When rhombohedral Cs₃Mg₃O₁₆VW₃ (R3c) (element: Mg) is calculated with harmonic phonons in HSE06 (as a correction to r2SCAN's) (remark: relaxed again to a c axis 9% longer than its try's), the ω_upper/ω_lower of the lowest phonon gap (HSE06, 1 if none) is 1.28, the HSE06 zero-point energy is 66.4 meV per atom, the lattice vibrational entropy at 298 K from HSE06 harmonic phonons is 738 J/(mol K), the heat capacity at 298 K in the harmonic approximation (HSE06) is 489 J/(mol K), the Mg phonon band center from HSE06 is 363 cm-1 and the HSE06 mean force constant of Mg is 216 N/m.